Simulation summary

| Formula | Symmetry | Case | Method | Remark | Result |
|---|---|---|---|---|---|
| palladium | - | -1.5% equibiaxial strain in (111) | DFT (r2SCAN) | - | density of states within about 0.2 eV of the Fermi energy 2.090 states/eV per atom; mean Fermi velocity ⟨v_F⟩ 3.008 10⁵ m/s; strain-induced change in total energy 5.230 meV per atom; average in-plane stress (tensile positive) -4.216 GPa |
| Zn3Pd2 | #164 | +3% equibiaxial strain in (0001), other strain components zero | SCAN | - | density of states within about 0.2 eV of the Fermi energy 0.354 states/eV per atom |
| HfCaSb | #129 | - | LAK | - | density of states within about 0.2 eV of the Fermi energy 0.310 states/eV per atom |
| AgTi3Mg2 | #123 | - | DFT (r2SCAN) | doubtful | density of states within about 0.2 eV of the Fermi energy 0.599 states/eV per atom; spin polarisation near the Fermi level 4.39 %; highest spin magnetic moment among all atomic sites 1.224 μ_B; polarization-averaged intraband plasma energy 2.858 eV; bare in-plane plasma frequency ω_p,ab 3.317 eV; c-axis Drude plasma frequency 1.585 eV |